Computed values

hexagonal gallium(III) nitride, carbon–tin complex (C_N–Sn_Ga)
functional: HSE06
remark: shallow levels aren't counted
highest charge state in which the defect is stable: 1 e
lowest stable charge state q_min: 0 e

wurtzite ZnO [P63mc], Cl on O's site next to Cu on Zn's site
functional: HSE06
remark: shallow levels aren't counted
highest charge state in which the defect is stable: 1 e
lowest stable charge state q_min: 0 e

β-Ga2O3 [C2/m], Ca on Ga's site next to Cl on O's site
functional: HSE06
remark: shallow levels aren't counted
highest charge state in which the defect is stable: 2 e
lowest stable charge state q_min: 0 e

monoclinic hafnia [P2_1/c, #14], sulfur–vacancy complex (S_O–V_Hf)
functional: HSE06
remark: the host may rearrange around S_O–v_Hf(+4); S_O–v_Hf can rearrange into a lower defect; shallow levels aren't counted
highest charge state in which the defect is stable: 4 e

bixbyite indium(III) oxide, sulfur substituting for oxygen
functional: HSE06
remark: the host may rearrange around S_O(+6); S_O(+6) may not be converged; shallow levels aren't counted
highest charge state in which the defect is stable: 6 e

monoclinic zirconium dioxide, gallium–vacancy complex (Ga_Zr–V_O)
functional: HSE06
remark: shallow levels aren't counted
highest charge state in which the defect is stable: 2 e
lowest stable charge state q_min: -3 e

rutile SnO2 [P42/mnm], Al on Sn's site next to Nb on Sn's site
functional: HSE06
remark: shallow levels aren't counted
highest charge state in which the defect is stable: 1 e
lowest stable charge state q_min: 0 e

zinc blende indium(III) phosphide, nitrogen–hydrogen complex (N_P–H_i)
functional: HSE06
remark: shallow levels aren't counted
highest charge state in which the defect is stable: 1 e
lowest stable charge state q_min: 0 e

alpha-quartz silicon dioxide, arsenic–zirconium complex (As_Si–Zr_Si)
functional: HSE06
remark: shallow levels aren't counted
highest charge state in which the defect is stable: 1 e

θ-Al2O3 [C2/m], N on O's site
functional: HSE06
remark: shallow levels aren't counted
highest charge state in which the defect is stable: 3 e
lowest stable charge state q_min: -1 e

diamond cubic Si [Fd-3m], Pt on Si's site next to Sn on Si's site
functional: HSE06
remark: shallow levels aren't counted
highest charge state in which the defect is stable: 2 e
lowest stable charge state q_min: -1 e

cubic zinc telluride, zinc divacancy (V_Zn–V_Zn)
functional: HSE06
remark: the host may rearrange around v_Zn–v_Zn(0); v_Zn–v_Zn can rearrange into a lower defect; shallow levels aren't counted
highest charge state in which the defect is stable: 0 e